At the HSE level, osmium replacing titanium (OsTi) in amorphous O66.67Ti33.33 (averaged over sites) (remark: this method failed its lab check; a learned potential made the glass) shows an effective correlation energy U for charge state +1 of 0.86 eV, an effective correlation energy U for charge state 0 of 0.60 eV and an effective correlation energy U for charge state -1 of 0.25 eV.
At the r²SCAN level, K6P6O18·3H2O in P2_1/m, No. 11 shows a dNN(H–O) of 0.97 Å, a dNN(P–O) of 1.48 Å and a dNN(K–O) of 2.69 Å.
At the SevenNet-0 (machine-learned potential) level, NbVW in P-3m1, No. 164 (+5.4% shear deformation between [0001] and [1-100]) shows a lowest optical phonon frequency at Γ (imaginary shown as negative) of 74.99 cm⁻¹.
According to r²SCAN, a neutral tin monovacancy (VSn) (site 3 of 3) in Sr2MgGa3Sn4 in C222, No. 21 (30 atoms per supercell) has a mean outward displacement of first-shell atoms from the defect site of -0.741 Å and a largest host-atom relaxation distance of 2.287 Å.
At the r²SCAN level, CoZr3S6 in R-3, No. 148 shows a number of electrons in occupied 3d states per Co atom of 7.7, an occupied Co 3d band centre relative to EF of -2.07 eV, a number of electrons in occupied 4d states per Zr atom of 2.8, a number of electrons in occupied 3p states per S atom of 4.6 and an occupied S 3p band centre relative to EF of -4.14 eV.
According to r²SCAN, La8As3Se5 in R-3m has a density of electronic states g(E) within roughly 0.4 eV on either side of the Fermi level of 0.476 states/eV per atom.
At the r²SCAN level, Gd3ONTe2 in Pnma, No. 62 shows a dNN(Gd–N) of 2.15 Å, a dNN(Gd–O) of 2.23 Å and a dNN(Gd–Te) of 3.09 Å.
At the r2SCAN+rVV10 level, SbAs3Se6 in P2_1/m, No. 11 shows a single-crystal elastic constant C46 of 8.8 GPa.